DFT (PBE) gives the (100) surface of D023 HfAl3 in I4/mmm (8.0 Å film) a specific surface energy of 1.69 J/m^2.

PET-OMat-S (machine-learned potential) gives a (110)-oriented europium hexaboride surface in #221 (5.8 Å film) a specific surface energy of 2.62 J/m^2.

DFT (PBEsol) predicts that a (10-10)-oriented AgAl surface in #166 (5.1 Å film) has a specific surface energy of 0.95 J/m^2.

r2SCAN meta-GGA gives a (10-10)-oriented Zr4Re5Tc3 surface in #187 a specific surface energy of 2.74 J/m^2.

PET-OMat-S (machine-learned potential) predicts that a (11-20)-oriented InAlO3 surface in #161 (7.7 Å film) has a specific surface energy of 1.16 J/m^2.

r2SCAN meta-GGA gives a (111)-oriented ZrNbRe2 surface in #225 a specific surface energy of 3.09 J/m^2.

optB88-vdW gives a (110)-oriented BaSrO2 surface in #123 (13.6 Å film) (remark: doubtful: it includes the strain energy of another functional's geometry) a specific surface energy of 0.56 J/m^2.

DFT (PBE) gives a (110)-oriented AgCd3Te4 surface in #215 a specific surface energy of 0.22 J/m^2.

DFT (PBE) predicts that a (110)-oriented Sr2PdPt surface in #225 has a specific surface energy of 0.60 J/m^2.

r2SCAN meta-GGA gives a (210)-oriented CsCl-type AgCd surface a specific surface energy of 0.93 J/m^2.

DFT (PBE) gives the (010) surface of PtNiGe2 in P21/m (7.2 Å film) (remark: doubtful: it includes the strain energy of another functional's geometry) a specific surface energy of 1.27 J/m^2.

r2SCAN meta-GGA gives a (10-11)-oriented LaAuCd surface in #189 a specific surface energy of 0.99 J/m^2.

r2SCAN meta-GGA predicts that a (111)-oriented Lu2NiIr surface in #225 (no spin) has a specific surface energy of 1.53 J/m^2.

r2SCAN meta-GGA predicts that a (110)-oriented ditantalum silicide surface in #140 has a specific surface energy of 3.06 J/m^2.

PBE+D3(BJ) gives the (010) surface of InGaAlN3 in Cm (9.7 Å film) (remark: doubtful: it includes the strain energy of another functional's geometry) a specific surface energy of 2.01 J/m^2.

PET-OMat-S (machine-learned potential) predicts that a (0001)-oriented β-silicon nitride surface (5.9 Å film) has a specific surface energy of 2.61 J/m^2. When Si3N4 (phase not stated) is measured, the mean surface energy is 1.8 J/m² (powder, clean, not oxidised).

PET-OMat-S (machine-learned potential) predicts that a (110)-oriented tungsten phosphide surface in #109 (4.5 Å film) has a specific surface energy of 1.76 J/m^2.

MACE-MPA-0 (machine-learned potential) predicts that the (100) surface of La2Ni2In in P4/mbm (11.3 Å film) has a specific surface energy of 0.95 J/m^2.

DFT (PBEsol) predicts that a (001)-oriented tetragonal silver(I,III) oxide surface (6.9 Å film) has a specific surface energy of 0.78 J/m^2.

SevenNet-l3i5 (machine-learned potential) predicts that a (110)-oriented rock-salt zinc oxide surface (9.2 Å film) has a specific surface energy of 1.33 J/m^2.

PET-OMat-S (machine-learned potential) predicts that the (010) surface of ZrTiSi4 in Amm2 (5.4 Å film) has a specific surface energy of 1.88 J/m^2.

r2SCAN meta-GGA gives the (11-1) surface of HfZr2 in C2/m a specific surface energy of 1.93 J/m^2.